Formula & Space group & Method & Result & expt. \\
\hline
nickel tin phosphide Ni$_{5}$SnP & No. 123 & DFT (r2SCAN) & rigidity modulus 67.8 GPa; Young's modulus E 182 GPa; Poisson's coefficient ν 0.34; D$_{calc}$ 8.66 g/cm3; bulk modulus of elasticity 194 GPa; universal elastic anisotropy index 0.04 & - \\
Sn$_{9}$Ni$_{3}$Co$_{9}$Zr$_{8}$Sc & No. 157 & DFT (r2SCAN) & rigidity modulus 75 GPa; Young's modulus E 189 GPa & - \\
calcium nickel boride Ca$_{2}$Ni$_{21}$B$_{6}$ & No. 225 & DFT (r2SCAN) & rigidity modulus 82.5 GPa; Young's modulus E 218 GPa; Poisson's coefficient ν 0.32; D$_{calc}$ 7.77 g/cm3; bulk modulus of elasticity 201 GPa; universal elastic anisotropy index 0.02 & - \\
strontium gallium tantalum oxide SrGaTaO$_{5}$ & No. 15 & DFT (r2SCAN) & rigidity modulus 51 GPa; Young's modulus E 134 GPa & - \\
calcium titanium oxide Ca$_{2}$TiO$_{4}$ & No. 70 & DFT (r2SCAN) & rigidity modulus 39.1 GPa; Young's modulus E 103 GPa; Poisson's coefficient ν 0.32; D$_{calc}$ 3.18 g/cm3; bulk modulus of elasticity 94.7 GPa; universal elastic anisotropy index 2.0 & - \\
Y5Ni8Rh4 & I-4m2 & DFT (PBEsol) & rigidity modulus 52 GPa; Young's modulus E 139 GPa & - \\
Gd3Al2 & P42/mnm & DFT (r2SCAN) & rigidity modulus 38.5 GPa; Young's modulus E 94.9 GPa; Poisson's coefficient ν 0.23; D$_{calc}$ 6.58 g/cm3; bulk modulus of elasticity 59.2 GPa; universal elastic anisotropy index 0.12 & Gd3Al2 (phase not stated): density 6.549 g/cm³ (X-ray density) \\
lead oxide PbO$_{2}$ & No. 87 & DFT (r2SCAN) & rigidity modulus 16.0 GPa; Young's modulus E 44.7 GPa; Poisson's coefficient ν 0.40; D$_{calc}$ 7.49 g/cm3; bulk modulus of elasticity 68.4 GPa; universal elastic anisotropy index 17 & PbO2 (P42/mnm): density 9.4 g/cm³ (298 K); PbO2 (rutile type, P42/mnm): bulk modulus 175 GPa \\
Al$_{2}$SbSe & No. 160 & r²SCAN+D4 & rigidity modulus 20 GPa; Young's modulus E 50 GPa & - \\
yttrium molybdenum carbide Y$_{2}$Mo$_{2}$C$_{3}$ & No. 12 & DFT (r2SCAN) & rigidity modulus 106 GPa; Young's modulus E 262 GPa; Poisson's coefficient ν 0.23; D$_{calc}$ 6.49 g/cm3; bulk modulus of elasticity 161 GPa; universal elastic anisotropy index 0.29 & - \\
Ni2InGe & P21/m & DFT (r2SCAN) & rigidity modulus 48.9 GPa; Young's modulus E 130 GPa; Poisson's coefficient ν 0.33; D$_{calc}$ 8.35 g/cm3; bulk modulus of elasticity 122 GPa; universal elastic anisotropy index 0.74 & - \\
FeSr$_{2}$O$_{3}$Br & No. 129 & r²SCAN+U+rVV10 & rigidity modulus 39.8 GPa; Young's modulus E 96.8 GPa; Poisson's coefficient ν 0.22; D$_{calc}$ 5.10 g/cm3; bulk modulus of elasticity 44.9 GPa; universal elastic anisotropy index 1.8 & - \\
yttrium vanadium boride Y$_{2}$VB$_{6}$ & No. 191 & DFT (r2SCAN) & rigidity modulus 154 GPa; Young's modulus E 359 GPa; Poisson's coefficient ν 0.16; D$_{calc}$ 5.07 g/cm3; bulk modulus of elasticity 178 GPa; universal elastic anisotropy index 0.14 & - \\
silver arsenide AgAs$_{2}$ & No. 15 & DFT (r2SCAN) & rigidity modulus 23 GPa; Young's modulus E 60 GPa & - \\
fcc Nd & - & DFT (r2SCAN) & rigidity modulus 16.7 GPa; Young's modulus E 43.0 GPa; Poisson's coefficient ν 0.29; D$_{calc}$ 6.74 g/cm3; bulk modulus of elasticity 33.4 GPa; universal elastic anisotropy index 1.3 & Nd (P63/mmc): bulk modulus 32.7 GPa (measurement temperature between 1 and 300 K); Nd (dhcp, P63/mmc): Young's modulus 38 GPa, Poisson's ratio 0.281 (300 K); Nd (hcp, P63/mmc): density 7.004 g/cm³; Nd (α, P63/mmc): shear modulus 16.3 GPa (298 K) \\
intermetallic Sc$_{4}$Co$_{3}$Ag & No. 123 & DFT (r2SCAN) & rigidity modulus 54.7 GPa; Young's modulus E 137 GPa; Poisson's coefficient ν 0.26; D$_{calc}$ 5.78 g/cm3; bulk modulus of elasticity 94.2 GPa; universal elastic anisotropy index 0.04 & - \\
lithium chromium titanium oxide Li$_{11}$Cr$_{3}$Ti$_{4}$O$_{18}$ & No. 12 & r²SCAN+U & rigidity modulus 82 GPa; Young's modulus E 202 GPa & - \\
BaLaI4 & C2/c & r²SCAN+rVV10 & rigidity modulus 12.1 GPa; Young's modulus E 31.1 GPa; Poisson's coefficient ν 0.29; D$_{calc}$ 5.31 g/cm3; bulk modulus of elasticity 24.4 GPa; universal elastic anisotropy index 1.5 & - \\
AuN2Te & P-1 & r²SCAN+rVV10 & rigidity modulus 4.6 GPa; Young's modulus E 12.2 GPa; Poisson's coefficient ν 0.31; D$_{calc}$ 5.67 g/cm3; bulk modulus of elasticity 8.8 GPa; universal elastic anisotropy index 3.7 & - \\
C$_{10}$H$_{15}$N$_{3}$OS & No. 2 & r²SCAN+rVV10 & rigidity modulus 6.9 GPa; Young's modulus E 17.5 GPa; Poisson's coefficient ν 0.27; D$_{calc}$ 1.37 g/cm3; bulk modulus of elasticity 11.5 GPa; universal elastic anisotropy index 2.6 & - \\
intermetallic Sc$_{2}$Zn$_{16}$Sn & No. 160 & DFT (r2SCAN) & rigidity modulus 55.7 GPa; Young's modulus E 139 GPa; Poisson's coefficient ν 0.25; D$_{calc}$ 7.08 g/cm3; bulk modulus of elasticity 92.6 GPa; universal elastic anisotropy index 0.05 & - \\
intermetallic YSc$_{2}$Zn & No. 71 & DFT (r2SCAN) & rigidity modulus 40.7 GPa; Young's modulus E 99.5 GPa; Poisson's coefficient ν 0.22; D$_{calc}$ 4.26 g/cm3; bulk modulus of elasticity 59.5 GPa; universal elastic anisotropy index 0.26 & - \\
C$_{14}$H$_{12}$F$_{2}$MnO$_{6}$ & No. 14 & r²SCAN+rVV10 & rigidity modulus 7.1 GPa; Young's modulus E 19.1 GPa; Poisson's coefficient ν 0.35; D$_{calc}$ 1.83 g/cm3; bulk modulus of elasticity 18.4 GPa; universal elastic anisotropy index 2.5 & - \\
TiMnRu2 & P4/mmm & DFT (r2SCAN) & rigidity modulus 116 GPa; Young's modulus E 295 GPa; Poisson's coefficient ν 0.27; D$_{calc}$ 9.11 g/cm3; bulk modulus of elasticity 218 GPa; universal elastic anisotropy index 0.08 & - \\
MgIr & Pm-3m & r²SCAN+rVV10 & rigidity modulus 72 GPa; Young's modulus E 188 GPa & - \\
potassium praseodymium telluride KPrTe$_{2}$ & No. 166 & r²SCAN+rVV10 & rigidity modulus 18.6 GPa; Young's modulus E 46.1 GPa; Poisson's coefficient ν 0.24; D$_{calc}$ 4.83 g/cm3; bulk modulus of elasticity 29.4 GPa; universal elastic anisotropy index 0.99 & - \\
intermetallic Zr$_{4}$Zn & No. 87 & DFT (r2SCAN) & rigidity modulus 35.3 GPa; Young's modulus E 93.8 GPa; Poisson's coefficient ν 0.33; D$_{calc}$ 6.70 g/cm3; bulk modulus of elasticity 91.4 GPa; universal elastic anisotropy index 1.1 & - \\
PbBAsO$_{5}$ & No. 144 & DFT (r2SCAN) & rigidity modulus 42.8 GPa; Young's modulus E 111 GPa; Poisson's coefficient ν 0.30; D$_{calc}$ 6.04 g/cm3; bulk modulus of elasticity 89.6 GPa; universal elastic anisotropy index 0.19 & PbBAsO5 (phase not stated): density 6.098 g/cm³ (single crystal, X-ray density) \\
antiperovskite AlSc$_{3}$C & No. 221 & DFT (r2SCAN) & rigidity modulus 90 GPa; Young's modulus E 211 GPa & - \\
Cu2InAlO4 & P-3m1 & DFT (r2SCAN) & rigidity modulus 52 GPa; Young's modulus E 141 GPa & - \\
intermetallic CuAg$_{3}$Au$_{4}$ & No. 139 & DFT (r2SCAN) & rigidity modulus 28.2 GPa; Young's modulus E 78.9 GPa; Poisson's coefficient ν 0.40; D$_{calc}$ 14.6 g/cm3; bulk modulus of elasticity 133 GPa; universal elastic anisotropy index 0.99 & - \\
intermetallic SrCoIn$_{4}$ & No. 51 & DFT (r2SCAN) & rigidity modulus 33.7 GPa; Young's modulus E 82.9 GPa; Poisson's coefficient ν 0.23; D$_{calc}$ 7.13 g/cm3; bulk modulus of elasticity 51.1 GPa; universal elastic anisotropy index 0.33 & - \\